DFT results

Calculations on an O_i center in NbCuSi [Pnma] with r2SCAN yield a binding energy of one added O atom of 0.60 eV, a volume that one added O atom takes up of 9.3 Å³ and a change of the cell's net moment with one O atom added of 0.00 μB.